DFT results

Ta2V3Mo intermetallic (R-3m)
functional: r2SCAN
energy above the hull (EAH): 0.0 meV/atom
E_coh: 6.11 eV per atom
density of states at the Fermi energy: 0.33 per eV per atom
bare linear specific-heat coefficient γ_b: 4.68 mJ/(mol K²)
ρ: 10.96 g/cc
E_form (SOC): -0.182 eV per atom

ytterbium tin fluoride (YbSnF6) (R-3)
functional: r2SCAN
energy above the hull (EAH): 113 meV/atom
E_coh: 4.58 eV per atom
density of states at the Fermi energy: 0.47 per eV per atom
bare linear specific-heat coefficient γ_b: 8.80 mJ/(mol K²)
ρ: 4.61 g/cc
E_form (SOC): -3.260 eV per atom

Sc3Zr3RuBi2 intermetallic (P-62m)
functional: r2SCAN
energy above the hull (EAH): 107 meV/atom
E_coh: 4.92 eV per atom
density of states at the Fermi energy: 0.85 per eV per atom
bare linear specific-heat coefficient γ_b: 17.91 mJ/(mol K²)
ρ: 7.63 g/cc
E_form (SOC): -0.454 eV per atom

scandium rhodium germanide (Sc2Rh5Ge) (Pbam)
functional: r2SCAN
energy above the hull (EAH): 0.0 meV/atom
E_coh: 5.74 eV per atom
density of states at the Fermi energy: 0.57 per eV per atom
bare linear specific-heat coefficient γ_b: 10.64 mJ/(mol K²)
ρ: 9.51 g/cc

SrAgSn2 intermetallic (Cmcm)
functional: r2SCAN
energy above the hull (EAH): 5 meV/atom
E_coh: 3.26 eV per atom
density of states at the Fermi energy: 0.31 per eV per atom
bare linear specific-heat coefficient γ_b: 2.92 mJ/(mol K²)
ρ: 6.44 g/cc
E_form (SOC): -0.460 eV per atom

Ta4W3Mn (P4/mmm)
functional: r2SCAN
energy above the hull (EAH): 37 meV/atom
E_coh: 7.45 eV per atom
density of states at the Fermi energy: 0.51 per eV per atom
bare linear specific-heat coefficient γ_b: 9.68 mJ/(mol K²)
ρ: 17.04 g/cc
E_form (SOC): -0.078 eV per atom

yttrium copper phosphide (YCuP2) (P4/nmm)
functional: r2SCAN
energy above the hull (EAH): 29 meV/atom
E_coh: 4.68 eV per atom
density of states at the Fermi energy: 0.22 per eV per atom
bare linear specific-heat coefficient γ_b: 2.04 mJ/(mol K²)
ρ: 5.28 g/cc

ordered FeGa0.5Al0.5 (P4/mmm)
functional: r2SCAN
energy above the hull (EAH): 9 meV/atom
E_coh: 4.12 eV per atom
density of states at the Fermi energy: 0.19 per eV per atom
bare linear specific-heat coefficient γ_b: 0.88 mJ/(mol K²)
ρ: 6.75 g/cc

Ca8In2Sn intermetallic (C2/m)
functional: r2SCAN
energy above the hull (EAH): 28 meV/atom
E_coh: 2.71 eV per atom
density of states at the Fermi energy: 0.39 per eV per atom
bare linear specific-heat coefficient γ_b: 10.1 mJ/(mol K²)
ρ: 3.03 g/cc
E_form (SOC): -0.465 eV per atom

CeNi2Sn intermetallic (Pmma)
functional: r2SCAN
energy above the hull (EAH): 48 meV/atom
E_coh: 4.60 eV per atom
density of states at the Fermi energy: 1.31 per eV per atom
bare linear specific-heat coefficient γ_b: 12.32 mJ/(mol K²)
ρ: 8.28 g/cc
E_form (SOC): -0.472 eV per atom

PdAgSn2 (P-3m1)
functional: r2SCAN
energy above the hull (EAH): 45 meV/atom
E_coh: 3.58 eV per atom
density of states at the Fermi energy: 0.34 per eV per atom
bare linear specific-heat coefficient γ_b: 3.24 mJ/(mol K²)
ρ: 8.70 g/cc
E_form (SOC): -0.204 eV per atom

Mg14CuAl intermetallic (P-6m2)
functional: r2SCAN
energy above the hull (EAH): 68 meV/atom
E_coh: 1.94 eV per atom
density of states at the Fermi energy: 0.31 per eV per atom
bare linear specific-heat coefficient γ_b: 11.8 mJ/(mol K²)
ρ: 2.13 g/cc

Y4Pd3Ga16 intermetallic (P4/mmm)
functional: r2SCAN
energy above the hull (EAH): 0.0 meV/atom
E_coh: 3.83 eV per atom
density of states at the Fermi energy: 0.22 per eV per atom
bare linear specific-heat coefficient γ_b: 12.0 mJ/(mol K²)
ρ: 7.09 g/cc

TiNiP (Pnma)
functional: r2SCAN
energy above the hull (EAH): 0.0 meV/atom
E_coh: 5.37 eV per atom
density of states at the Fermi energy: 0.62 per eV per atom
bare linear specific-heat coefficient γ_b: 4.41 mJ/(mol K²)
ρ: 6.19 g/cc

TiMnPt6 intermetallic (P4/mmm)
functional: r2SCAN
energy above the hull (EAH): 0.0 meV/atom
E_coh: 6.00 eV per atom
density of states at the Fermi energy: 0.66 per eV per atom
bare linear specific-heat coefficient γ_b: 12.56 mJ/(mol K²)
ρ: 17.61 g/cc
E_form (SOC): -0.725 eV per atom

Sc5Sn2Bi intermetallic (I4/mcm)
functional: r2SCAN
energy above the hull (EAH): 75 meV/atom
E_coh: 4.28 eV per atom
density of states at the Fermi energy: 0.79 per eV per atom
bare linear specific-heat coefficient γ_b: 14.80 mJ/(mol K²)
ρ: 5.82 g/cc
E_form (SOC): -0.652 eV per atom

Ti8CN7 (Fm-3m)
functional: r2SCAN
energy above the hull (EAH): 1 meV/atom
E_coh: 6.75 eV per atom
density of states at the Fermi energy: 0.38 per eV per atom
bare linear specific-heat coefficient γ_b: 14.4 mJ/(mol K²)
ρ: 5.36 g/cc

Au4GaBi (C2/m)
functional: r2SCAN
energy above the hull (EAH): 76 meV/atom
E_coh: 3.14 eV per atom
density of states at the Fermi energy: 0.30 per eV per atom
bare linear specific-heat coefficient γ_b: 4.32 mJ/(mol K²)
ρ: 13.88 g/cc
E_form (SOC): 0.007 eV per atom

Rh4Pt8In intermetallic (C2/m)
functional: r2SCAN
energy above the hull (EAH): 36 meV/atom
E_coh: 5.47 eV per atom
density of states at the Fermi energy: 1.08 per eV per atom
bare linear specific-heat coefficient γ_b: 33.1 mJ/(mol K²)
ρ: 17.55 g/cc
E_form (SOC): -0.113 eV per atom

Nb2V3Mn intermetallic (R-3m)
functional: r2SCAN
energy above the hull (EAH): 0.0 meV/atom
E_coh: 5.12 eV per atom
density of states at the Fermi energy: 0.43 per eV per atom
bare linear specific-heat coefficient γ_b: 6.06 mJ/(mol K²)
ρ: 7.45 g/cc

RhIr intermetallic (R-3m)
functional: r2SCAN
energy above the hull (EAH): 2 meV/atom
E_coh: 6.31 eV per atom
density of states at the Fermi energy: 1.06 per eV per atom
bare linear specific-heat coefficient γ_b: 5.02 mJ/(mol K²)
ρ: 17.56 g/cc
E_form (SOC): -0.035 eV per atom

ordered CaIn0.2Ga0.8 (P4/mmm)
functional: r2SCAN
energy above the hull (EAH): 48 meV/atom
E_coh: 2.91 eV per atom
density of states at the Fermi energy: 0.43 per eV per atom
bare linear specific-heat coefficient γ_b: 2.04 mJ/(mol K²)
ρ: 3.93 g/cc

Mg14ZrGa intermetallic (Amm2)
functional: r2SCAN
energy above the hull (EAH): 76 meV/atom
E_coh: 2.04 eV per atom
density of states at the Fermi energy: 0.46 per eV per atom
bare linear specific-heat coefficient γ_b: 17.3 mJ/(mol K²)
ρ: 2.38 g/cc

TiCo2Cu intermetallic (P4/mmm)
functional: r2SCAN
energy above the hull (EAH): 85 meV/atom
E_coh: 4.63 eV per atom
density of states at the Fermi energy: 0.34 per eV per atom
bare linear specific-heat coefficient γ_b: 3.20 mJ/(mol K²)
ρ: 8.17 g/cc

PbCu2MnCl8 (P-1)
functional: r²SCAN+U+rVV10
energy above the hull (EAH): 104 meV/atom
density of states at the Fermi energy: 0.28 per eV per atom
bare linear specific-heat coefficient γ_b: 7.9 mJ/(mol K²)
ρ: 3.92 g/cc
E_form (SOC): -1.003 eV per atom

tantalum niobium iron boride (TaNb2Fe5B2) (P4/mbm)
functional: r2SCAN
energy above the hull (EAH): 154 meV/atom
E_coh: 5.87 eV per atom
density of states at the Fermi energy: 0.33 per eV per atom
bare linear specific-heat coefficient γ_b: 7.9 mJ/(mol K²)
ρ: 9.67 g/cc
E_form (SOC): -0.216 eV per atom

magnesium rhodium arsenide (MgRh6As4) (P-6m2)
functional: r2SCAN
energy above the hull (EAH): 24 meV/atom
E_coh: 4.74 eV per atom
density of states at the Fermi energy: 0.44 per eV per atom
bare linear specific-heat coefficient γ_b: 11.6 mJ/(mol K²)
ρ: 9.37 g/cc

ZrNbAl intermetallic (I4/mmm)
functional: r2SCAN
energy above the hull (EAH): 49 meV/atom
E_coh: 5.58 eV per atom
density of states at the Fermi energy: 0.90 per eV per atom
bare linear specific-heat coefficient γ_b: 6.33 mJ/(mol K²)
ρ: 6.01 g/cc

La3SeS2 (Immm)
functional: r²SCAN+rVV10
energy above the hull (EAH): 11 meV/atom
E_coh: 5.98 eV per atom
density of states at the Fermi energy: 0.59 per eV per atom
bare linear specific-heat coefficient γ_b: 8.34 mJ/(mol K²)
ρ: 5.92 g/cc

Pd7Pt2In3 intermetallic (Fmmm)
functional: r2SCAN
energy above the hull (EAH): 16 meV/atom
E_coh: 4.41 eV per atom
density of states at the Fermi energy: 0.41 per eV per atom
bare linear specific-heat coefficient γ_b: 11.6 mJ/(mol K²)
ρ: 12.74 g/cc
E_form (SOC): -0.460 eV per atom

calcium nickel silicide (Ca2NiSi2) (C2/m)
functional: r2SCAN
energy above the hull (EAH): 87 meV/atom
E_coh: 4.16 eV per atom
density of states at the Fermi energy: 0.49 per eV per atom
bare linear specific-heat coefficient γ_b: 5.75 mJ/(mol K²)
ρ: 3.11 g/cc

ScPd6Tl (P4/mmm)
functional: r2SCAN
energy above the hull (EAH): 5 meV/atom
E_coh: 4.39 eV per atom
density of states at the Fermi energy: 0.55 per eV per atom
bare linear specific-heat coefficient γ_b: 10.32 mJ/(mol K²)
ρ: 11.41 g/cc
E_form (SOC): -0.553 eV per atom